DFT results

CaFeO3 [Pnma] / r2SCAN meta-GGA / ΔHf: -2.28 eV per atom
CBTSe [No. 40], hole carriers / r2SCAN with spin–orbit coupling (remark: The undoped crystal's own electrons and holes change the coefficient by 10 μV/K or more up to 10¹⁹ per cm³ at 900 K, and the second set's often at heavier doping and lower temperature too. Those values, of which some even have their sign reversed, hang on the gap, and on giving electrons and holes the same relaxation time. r2SCAN usually makes a gap too narrow) / Seebeck coefficient (1e+18 cm⁻³ doping, 300 K): 631 μV/K / Seebeck coefficient (1e+19 cm⁻³ doping, 300 K): 433 μV/K / Seebeck coefficient (1e+20 cm⁻³ doping, 300 K): 241 μV/K / Seebeck coefficient (1e+21 cm⁻³ doping, 300 K): 90 μV/K
Ge₃F₈ [No. 14], point defect Cl_F, Wyckoff position 4e at (0.02, 0.56, 0.36) / r2SCAN+rVV10 with HSE06 band edges / transition level (0/2+) above Ev: 1.62 eV / transition level (0/2+) below Ec: 4.26 eV / transition level (2−/0) above Ev: 3.51 eV / transition level (2−/0) below Ec: 2.36 eV
LaMgNi2Zn2 [P-3m1] / r2SCAN meta-GGA / main component Vzz of the EFG tensor at La: -6.89 ×10²¹ V/m² / asymmetry parameter η of the La EFG tensor: 0.00 / modulus of the lanthanum nuclear quadrupole coupling e²Qq/h: 34.3 MHz / highest-frequency La NQR line: 7.36 MHz / main component Vzz of the EFG tensor at Mg: 1.01 ×10²¹ V/m² / asymmetry parameter η of the Mg EFG tensor: 0.00